Calculated properties

Task: estimate the r²SCAN result for rock-salt ZrC (space group Fm-3m) (+3% biaxial strain in the (001) plane, other dimensions held).
Answer: frequency of the lowest Γ-point optical mode (negative values denote imaginary frequencies) 319.4 cm^-1, phonon-limited basal-plane resistivity at 300 K 26.37 μΩ·cm, phonon-limited electrical resistivity ρ$_c$ at 300 K 23.54 μΩ·cm, electron-phonon coupling parameter 0.252 and electronic MFP λ$_e$ (T = 300 K) 14.88 nm
As measured, unstrained ZrC (Fm-3m) has a resistivity of 70 μΩ cm (298 K). As measured, unstrained ZrC (cubic (A1), Fm-3m) has a resistivity of 42 μΩ cm.

Task: estimate the PBEsol result for rock salt calcia (space group Fm$\bar{3}$m, #225) (+1.6% uniaxial strain along [111]).
Answer: lattice constant a 4.791 angstrom, ρ 3.389 g cm⁻³, ⟨d$_{NN}$⟩ 2.395 angstrom, smallest first-neighbour distance of calcium 2.395 angstrom, longest Ca–X distance (X = first-shell neighbor) 2.395 angstrom and average lateral strain -0.349 %
When unstrained CaO (Fm-3m) is measured, the density is 3.32 g/cm³ (293 K, approximate). When unstrained CaO (cubic, Fm-3m) is measured, a = 4.81 Å (powder, 298 K, X-ray diffraction).